compound & symmetry & system & functional & result \\
\hline
Al₄GaY & Immm, no. 71 & - & r2SCAN & Vzz at the Y nucleus 3.19 ×10²¹ V/m²; Y quadrupolar asymmetry parameter ηQ 0.39; Vzz at the Ga nucleus -6.38 ×10²¹ V/m²; Ga quadrupolar asymmetry parameter ηQ 0.64; magnitude of CQ(Ga) 26.4 MHz; Ga NQR frequency ν_NQR (highest line) 14.0 MHz \\
Nb₂TiC₃ & C2/m, no. 12 & (101̄) facet & r2SCAN & vacuum work function 3.63 eV \\